Computed values

tetragonal Pb2ZrHfO6 in No. 123 | r²SCAN | unit cell volume 141.0 Å³ | number of formula units Z 1
monoclinic ordered Sn0.5625Si0.4375 in No. 8 | GGA-PBEsol | unit cell volume 888.1 Å³ | number of atoms in the cell 32
triclinic Cd8Mg2SeSTe8 in No. 1 | r²SCAN | unit cell volume 661.0 Å³ | number of atoms in the cell 20 | volume per atom 33.05 Å³
rhombohedral Sn5SSe3Te in No. 160 | GGA-PBEsol | unit cell volume (hexagonal axes, 30 atoms) 798.9 Å³
rhombohedral RuIr4 in No. 166 | HSE03 | unit cell volume (hexagonal axes) 207.9 Å³ | number of atoms in the cell 15
cubic ZrNbZn4 in No. 216 | r²SCAN | unit cell volume 375.8 Å³ | number of formula units Z 4
tetragonal Ga4SnAs2Se in No. 121 | r2SCAN+rVV10 | unit cell volume (16 atoms) 391.4 Å³
rhombohedral Ga4TeSeS2 in No. 160 | PET-MAD-S 1.6+D3(BJ) (machine-learned potential) | unit cell volume (hexagonal axes) 579.7 Å³ | number of formula units Z 3 | volume per atom 24.15 Å³
orthorhombic RhB2 in No. 59 | r²SCAN | unit cell volume 55.23 Å³ | number of formula units Z 2 | volume per atom 9.205 Å³
orthorhombic CaCO3 in No. 62 | MACE-MPA-0 (machine-learned potential) | unit cell volume 256.7 Å³ | number of formula units Z 4 | volume per atom 12.83 Å³
tetragonal ScNbGa in No. 129 | GGA-PBEsol | unit cell volume 112.8 Å³ | number of atoms in the cell 6
tetragonal LiMgAs in No. 129 | r²SCAN | unit cell volume (6 atoms) 119.6 Å³
monoclinic ScAlGe in No. 11 | N12 | unit cell volume 103.5 Å³ | number of formula units Z 2
Nb4Pb2C3 in P-3m1 | r2SCAN+rVV10 | unit cell volume (9 atoms) 145.2 Å³ | volume per atom 16.13 Å³
RbBC in P63/mmc | vdW-DF3-opt1 | unit cell volume 75.67 Å³ | number of atoms in the cell 6 | volume per atom 12.61 Å³
orthorhombic NaFe3O5 in No. 58 | r2SCAN+U | unit cell volume (Z = 4) 389.9 Å³
orthorhombic ordered Hf0.5Ti0.5O2 in No. 26 | GGA-PBEsol | unit cell volume (12 atoms) 219.4 Å³
trigonal ZrSiC2 in No. 156 | MACE-MPA-0 (machine-learned potential) | unit cell volume 53.72 Å³ | number of atoms in the cell 4
CaTl2Se2O8 in R-3m | r2SCAN+rVV10 | unit cell volume (hexagonal axes, 39 atoms) 598.8 Å³ | volume per atom 15.35 Å³
Sn2GeSi in R3m | TPSS | unit cell volume (hexagonal axes) 344.8 Å³ | number of formula units Z 3
orthorhombic VTiTaSi3 in No. 44 | PET-OMat-S (machine-learned potential) | unit cell volume (Z = 2) 192.6 Å³
tetragonal SrIr2As2 in No. 139 | HSE | unit cell volume (10 atoms) 199.4 Å³
Sc2In2GaN5 in R-3m | GGA-PBEsol | unit cell volume (hexagonal axes) 340.4 Å³ | number of atoms in the cell 30
monoclinic (C4H6O2)(Br2) in No. 14 | r2SCAN+D4 | unit cell volume (Z = 2) 407.7 Å³ | volume per atom 14.56 Å³